First-principles data

With r²SCAN, we obtain for CaLaIn2 (I4/mmm) a computed energy band gap of 0.00 eV.
With r²SCAN, we obtain for CaYO(BO3) (Pnma) (at 600 K) a wavenumber below which vibrational modes carry 50% of the heat current of 77 1/cm and a wavenumber below which vibrational modes carry 90% of the heat current of 261 1/cm.
With r2SCAN+rVV10 with dielectric-dependent hybrid r2SCAN band edges, we obtain for the AlInAs2(112) (P-4m2) [zincblende (110)]/InAs(110) (F-43m) interface, coincidence cell 2 (remark: not checked against measurements) a band offset VBM(AlInAs2) − VBM(InAs) of -0.31 eV and a band offset CBM(AlInAs2) − CBM(InAs) of 0.99 eV.
With r²SCAN, we obtain for SrFe6Ge6 (P6/mmm) a logarithmic volume derivative of the magnetic moment of 0.83 and a bulk modulus of 112 GPa.
Calculations on a (1 1 0)-oriented surface of Ba3Bi2(PO4)4 (C2/c) (terminated by O (out of 3 O), with 2 O (out of 3 O) and Ba beneath, from the bulk band edges) with HSE yield a surface electron affinity χ of 1.71 eV.
With r2SCAN+U, we obtain for SrLaCoRuO6 (Pc) a formation energy per atom of -2.41 eV per atom.
Calculations on Na2In2Te3Se (C2) with HSE yield a computed minimum vertical gap between the valence and conduction bands of 2.14 eV, a computed SOC-corrected band gap of 1.97 eV and a computed smallest direct gap including spin–orbit coupling (SOC) of 1.97 eV.
With r²SCAN, we obtain for petzite Ag3AuTe2 a highest longitudinal-optic (LO) polar mode frequency of 180 1/cm.
With r²SCAN, we obtain for Ge on Y's site next to a vacancy of O in cubic Y2O3 (Ia-3) a metastable triple donor level (2+/3+) above Ev of 2.35 eV, a metastable double donor level (+/2+) above Ev of 1.48 eV, a metastable donor level (0/+) above Ev of 3.54 eV and a metastable acceptor level (-/0) above Ev of 3.56 eV.
Calculations on Cs3CeU2S6 (C2/m) with r2SCAN+rVV10 yield a magnetic moment of 0.00 μB/atom.
Calculations on Hf8C5N3 (R-3m) with r²SCAN yield a Vzz(N) of 0.42 ×10²¹ V/m², a N-site field-gradient asymmetry parameter of 0.41, a magnitude of the N quadrupole coupling constant of 0.209 MHz and a highest nuclear quadrupole resonance frequency of nitrogen of 0.178 MHz.
Calculations on SrB2O4 (P21/c) with r²SCAN yield a magnetic moment of 0.00 μB/atom.
Calculations on PbCoHBP2O9 (P-1) with r2SCAN+U yield a Vzz(Pb) of -7.84 ×10²¹ V/m², a Pb-site field-gradient asymmetry parameter of 0.90, a Vzz(Co) of 9.20 ×10²¹ V/m², a Co-site field-gradient asymmetry parameter of 0.31, a magnitude of the Co quadrupole coupling constant of 93.4 MHz and a highest nuclear quadrupole resonance frequency of cobalt of 19.8 MHz.
Calculations on the AlAs(110) (F-43m)/GaAs(110) (F-43m) interface with r2SCAN+rVV10 yield a band offset VBM(AlAs) − VBM(GaAs) of -0.56 eV. Experiment gives the interface of GaAs with AlAs a valence band offset of 0.45 eV (in size, film, (100) face, grown by MBE).
Calculations on Tl5ICl4 (C2/m) with r2SCAN+rVV10 yield an energy above hull (E_hull) of 37 meV/atom, an E_coh of 2.93 eV per atom, a ρ_calc of 6.41 g cm⁻³ and a SOC-corrected formation energy of -0.993 eV per atom.
With AM05, we obtain for Ca2PdAu (Fm-3m) ((110)-plane biaxial strain: +1%) a lowest Γ-point phonon frequency excluding acoustic modes (imaginary reported as negative) of 48.82 1/cm.
With r2SCAN+U, we obtain for Co2HAsO6 (P1) a mean atomic volume of 9.3 Å^3/atom.
With r²SCAN, we obtain for Pt5Cu4 (I4/mmm) a computed energy band gap of 0.00 eV.
Calculations on BaTiNb2O8 (P-3m1) (-1.5% axial strain in the [11-20] direction) with GGA-PBEsol yield a lowest Γ-point phonon frequency excluding acoustic modes (imaginary reported as negative) of -43.42 1/cm, an average high-frequency dielectric constant of 4.239 and a mean long-wavelength refractive index of 2.059.
With r2SCAN+U+rVV10, we obtain for Cs2KMoCl6 (Fm-3m) a nearest-neighbour bond length d(Mo–Cl) of 2.46 angstrom, a nearest-neighbour bond length d(K–Cl) of 2.92 angstrom and a nearest-neighbour bond length d(Cs–Cl) of 3.81 angstrom.
Calculations on NH4Ge3O4(BO4) (P-1) with r²SCAN yield a nearest-neighbour bond length d(N–H) of 1.02 angstrom, a nearest-neighbour bond length d(B–O) of 1.46 angstrom and a nearest-neighbour bond length d(Ge–O) of 1.73 angstrom.
Calculations on ErMn2H6 (F-43m) with r²SCAN yield a shear modulus G of 64 GPa and a tensile modulus of 158 GPa.
With r²SCAN, we obtain for Ni3PtAl4 (P4/mmm) a small-sphere absorption in water over the 400–700 nm range of 20 μm²/μm³ and a small-sphere absorption in water over the 700–1350 nm range of 8.3 μm²/μm³.
With r2SCAN+DMFT at 600 K, we obtain for TaMoN (P4/nmm) a magnetic-ion character at the poorer band edge in DMFT, set to 0 if gapless or if a wide band determines the gap of 0.00 %.